{"compound": "Ce₃Na₃S₈Sn", "space_group": "#166", "system": "119Sn Mössbauer spectroscopy", "method": "r²SCAN+rVV10", "chemical isomer shift of tin relative to SnO₂ or CaSnO₃ [mm/s]": 1.66}
{"compound": "SbSnV", "space_group": "#69", "system": "119Sn Mössbauer spectroscopy", "method": "r²SCAN", "chemical isomer shift of tin relative to SnO₂ or CaSnO₃ [mm/s]": 2.20, "Sn quadrupole splitting [mm/s]": 1.15, "main component Vzz of the EFG tensor at Sn [×10²¹ V/m²]": -13.0, "EFG asymmetry parameter η at the Sn site": 0.65}
{"compound": "Sc2Co2Sn", "space_group": "Cmmm", "system": "119Sn Mössbauer spectrum", "method": "r²SCAN", "chemical isomer shift of tin relative to SnO₂ or CaSnO₃ [mm/s]": 1.83, "Sn quadrupole splitting [mm/s]": 1.50, "main component Vzz of the EFG tensor at Sn [×10²¹ V/m²]": -17.8, "EFG asymmetry parameter η at the Sn site": 0.30}
{"compound": "HgI₆K₂Sn", "space_group": "#146", "system": "119Sn Mössbauer spectroscopy", "method": "r²SCAN+rVV10", "chemical isomer shift of tin relative to SnO₂ or CaSnO₃ [mm/s]": 3.78, "Sn quadrupole splitting [mm/s]": 0.23, "main component Vzz of the EFG tensor at Sn [×10²¹ V/m²]": -2.78, "EFG asymmetry parameter η at the Sn site": 0.00}
{"compound": "Pd6Sn2S", "space_group": "P-62m", "system": "119Sn Mössbauer spectrum", "method": "r²SCAN", "chemical isomer shift of tin relative to SnO₂ or CaSnO₃ [mm/s]": 1.62, "Sn quadrupole splitting [mm/s]": -1.27, "main component Vzz of the EFG tensor at Sn [×10²¹ V/m²]": 15.3, "EFG asymmetry parameter η at the Sn site": 0.00}
{"compound": "As₄CdGa₂Sn", "space_group": "#121", "system": "119Sn Mössbauer spectroscopy", "method": "r²SCAN+rVV10", "chemical isomer shift of tin relative to SnO₂ or CaSnO₃ [mm/s]": 1.78, "Sn quadrupole splitting [mm/s]": 0.21, "main component Vzz of the EFG tensor at Sn [×10²¹ V/m²]": -2.58, "EFG asymmetry parameter η at the Sn site": 0.00}
{"compound": "BaNiSn2", "space_group": "R-3m", "system": "119Sn Mössbauer spectrum", "method": "r²SCAN", "chemical isomer shift of tin relative to SnO₂ or CaSnO₃ [mm/s]": 1.97, "Sn quadrupole splitting [mm/s]": -0.01}
{"compound": "K₂P₄SnZn₃", "space_group": "#8", "system": "119Sn Mössbauer spectroscopy", "method": "r²SCAN", "chemical isomer shift of tin relative to SnO₂ or CaSnO₃ [mm/s]": 1.61, "Sn quadrupole splitting [mm/s]": 0.49, "main component Vzz of the EFG tensor at Sn [×10²¹ V/m²]": -5.88, "EFG asymmetry parameter η at the Sn site": 0.06}
{"compound": "GaSn₂Sr", "space_group": "#15", "system": "119Sn Mössbauer spectroscopy", "method": "r²SCAN", "chemical isomer shift of tin relative to SnO₂ or CaSnO₃ [mm/s]": 2.32, "Sn quadrupole splitting [mm/s]": -0.76, "main component Vzz of the EFG tensor at Sn [×10²¹ V/m²]": 8.24, "EFG asymmetry parameter η at the Sn site": 0.85}
{"compound": "As₂Cu₁₃S₁₆SnV", "space_group": "#9", "system": "119Sn Mössbauer spectroscopy", "method": "r²SCAN", "chemical isomer shift of tin relative to SnO₂ or CaSnO₃ [mm/s]": 1.55, "Sn quadrupole splitting [mm/s]": -0.07, "main component Vzz of the EFG tensor at Sn [×10²¹ V/m²]": 0.82, "EFG asymmetry parameter η at the Sn site": 0.64}
{"compound": "Br₈CaSn₃", "space_group": "#166", "system": "119Sn Mössbauer spectroscopy", "method": "r²SCAN+rVV10", "chemical isomer shift of tin relative to SnO₂ or CaSnO₃ [mm/s]": 4.26, "Sn quadrupole splitting [mm/s]": -0.19, "main component Vzz of the EFG tensor at Sn [×10²¹ V/m²]": 2.33, "EFG asymmetry parameter η at the Sn site": 0.08}
{"compound": "MnPd₆Sn", "space_group": "#123", "system": "119Sn Mössbauer spectroscopy", "method": "r²SCAN", "chemical isomer shift of tin relative to SnO₂ or CaSnO₃ [mm/s]": 1.63, "Sn quadrupole splitting [mm/s]": 0.08, "main component Vzz of the EFG tensor at Sn [×10²¹ V/m²]": -0.95, "EFG asymmetry parameter η at the Sn site": 0.00}
{"compound": "F₆PbSn", "space_group": "#148", "system": "119Sn Mössbauer spectroscopy", "method": "r²SCAN", "chemical isomer shift of tin relative to SnO₂ or CaSnO₃ [mm/s]": -0.28, "Sn quadrupole splitting [mm/s]": 0.12, "main component Vzz of the EFG tensor at Sn [×10²¹ V/m²]": -1.47, "EFG asymmetry parameter η at the Sn site": 0.00}